Compound	Space group	Functional	Result
Zn8Au2Ag3	R-3m	r2SCAN	average Bader charge of Ag -0.11 e; average Bader charge of Au -0.61 e; average Bader charge of Zn 0.19 e
ScHfP2	I41/amd	r2SCAN	average Bader charge of Sc 1.66 e; average Bader charge of Hf 1.87 e; average Bader charge of P -1.76 e
Ir9CoCr2	P4/mmm	r2SCAN	average Bader charge of Cr 1.15 e; average Bader charge of Co 0.60 e; average Bader charge of Ir -0.32 e
K3IBr6	P21/c	r²SCAN+rVV10	average Bader charge of K 0.85 e; average Bader charge of I 0.77 e; average Bader charge of Br -0.56 e
CuBi2KS4	Cmc21	r2SCAN	average Bader charge of K 0.84 e; average Bader charge of Bi 1.36 e; average Bader charge of Cu 0.47 e; average Bader charge of S -1.01 e
Sn4Cu4Ca3	Immm	r2SCAN	average Bader charge of Ca 1.37 e; average Bader charge of Cu -0.34 e; average Bader charge of Sn -0.69 e
Cr2BiYO8	F222	r²SCAN+U	average Bader charge of Y 2.32 e; average Bader charge of Bi 2.15 e; average Bader charge of Cr 2.10 e; average Bader charge of O -1.08 e
ZrCrF6	I4/mmm	r²SCAN+U	average Bader charge of Cr 1.67 e; average Bader charge of Zr 2.90 e; average Bader charge of F -0.76 e